First-principles data

Calculations on NiSiSe [Pca21] with r²SCAN+rVV10 yield a cell volume (Z = 4) of 182.8 Å³.

Calculations on ordered TiIn0.5Al0.5 [P4/mmm] with DFT-r2SCAN yield a volume of the conventional unit cell (4 atoms) of 69.90 Å³.

Calculations on A15 Nb3Ge with MACE-MPA-0 (machine-learned potential) yield a conventional cell volume (8 atoms) of 136.6 Å³.

Calculations on Y12Cu5Al [Immm] with DFT-r2SCAN yield a unit cell volume (36 atoms) of 925.6 Å³.

With DFT-HSE06, we obtain for LuSF [R-3m] a cell volume (hexagonal axes) of 333.9 Å³ and a number of formula units Z of 6.

Calculations on Li6CaMg2Cu [R-3m] with DFT-r2SCAN yield a unit cell volume (hexagonal axes, 30 atoms) of 639.9 Å³.

Calculations on Sc2FePd [P4/mmm] with DFT-r2SCAN yield a cell volume V of 65.02 Å³ and a number of formula units Z of 1.

Calculations on Sr2Ca2Bi2S [I4/mmm] with r²SCAN-L yield a unit cell volume (Z = 2) of 472.3 Å³.